[r2SCAN+rVV10 with HSE06 band edges] cubic Zn4TeSe3 (P-43m), Te-on-Zn antisite (TeZn): (-1/-2) defect level above the top of the valence band = 1.81 eV, (-1/-2) defect level below the bottom of the conduction band = 0.32 eV
[r2SCAN meta-GGA] amorphous W50Zr50 (remark: a learned potential made the glass): Kubo-Greenwood resistivity at 300 K = 151 micro-ohm cm